First-principles data

CuInMo2O8 (C2/c), holes
functional: r²SCAN with spin–orbit coupling
remark: The undoped crystal's own electrons and holes change the coefficient by 10 μV/K or more up to 10¹⁹ per cm³ at 600 K and up to 10²⁰ at 900 K, and the second set's often at heavier doping and lower temperature too. Those values, of which some even have their sign reversed, hang on the gap, and on giving electrons and holes the same relaxation time. r2SCAN usually makes a gap too narrow. HSE06 gives these bands a gap of 1.18 eV
S at carrier concentration 1e+18 cm⁻³ and T = 300 K: 683 uV/K
S at carrier concentration 1e+19 cm⁻³ and T = 300 K: 485 uV/K
S at carrier concentration 1e+20 cm⁻³ and T = 300 K: 288 uV/K
S at carrier concentration 1e+21 cm⁻³ and T = 300 K: 102 uV/K

Bi2 In4 P1 Sb1 (I-4)
functional: HSE06
atomic volume: 34 Å3/atom

Ru1 Ti7 (I4/mmm)
functional: PBEsol
remark: without LO-TO splitting
highest phonon wavenumber at q = 0 (without LO–TO splitting): 274 cm-1

Ca2 In4 Mg1 Zn3 (P-4m2)
functional: r2SCAN
average QTAIM charge of Ca: 1.40 e
average QTAIM charge of Mg: 1.46 e
average QTAIM charge of Zn: -0.47 e
average QTAIM charge of In: -0.71 e